Calculated properties

Y3GaSe6 [Cmc21]
functional: r2SCAN+rVV10
gap slope with pressure: -19.9 meV/GPa
calculated gap slope with log volume: 1.18 eV
calculated least direct gap slope with log volume: 2.02 eV
hydrostatic bulk modulus: 59.6 GPa

Zr2ON2 [P1]
functional: r²SCAN
gap slope with pressure: -4.4 meV/GPa
calculated gap slope with log volume: 0.93 eV
calculated least direct gap slope with log volume: 0.17 eV
hydrostatic bulk modulus: 212 GPa

Sr6Bi2Ga12O27 [R3]
functional: r²SCAN
gap slope with pressure: 19.9 meV/GPa
calculated gap slope with log volume: -1.63 eV
calculated least direct gap slope with log volume: -1.52 eV
hydrostatic bulk modulus: 82.3 GPa

Hg6SnP4Cl6 [P213]
functional: r²SCAN
gap slope with pressure: 93.7 meV/GPa
calculated gap slope with log volume: -4.32 eV
hydrostatic bulk modulus: 46.1 GPa

LaCrF6 [Fm-3m]
functional: r2SCAN+U
gap slope with pressure: 31.9 meV/GPa
calculated gap slope with log volume: -2.66 eV
calculated least direct gap slope with log volume: -2.67 eV
log moment slope with log volume: 0.06
hydrostatic bulk modulus: 83.4 GPa

SrSc2F8 [C2/m]
functional: r²SCAN
gap slope with pressure: 22.9 meV/GPa
calculated gap slope with log volume: -2.51 eV
calculated least direct gap slope with log volume: -2.53 eV
hydrostatic bulk modulus: 110 GPa

C10H7BrN2O2 [P-1]
functional: r2SCAN+rVV10
gap slope with pressure: -69.5 meV/GPa
calculated gap slope with log volume: 0.78 eV
calculated least direct gap slope with log volume: 0.63 eV
hydrostatic bulk modulus: 11.2 GPa

Ag2WSe4 [I-42m]
functional: r2SCAN+rVV10
gap slope with pressure: 17.7 meV/GPa
calculated gap slope with log volume: -0.38 eV
calculated least direct gap slope with log volume: -0.39 eV
hydrostatic bulk modulus: 21.5 GPa